Within r2SCAN, HfRh₅Zr₂ (space group Pbam) is found to have a plasma frequency ωp of 2.95 eV, a square root of the mean-square Fermi velocity of 3.76 ×10⁵ m/s, a bulk resistivity × electron mean free path of 23.8 ×10⁻¹⁶ Ω m², a lowest plasma frequency ωp of 2.52 eV, a largest intraband plasma frequency of 3.22 eV and a resistivity–mean free path product along the best axis of 21.2 ×10⁻¹⁶ Ω m².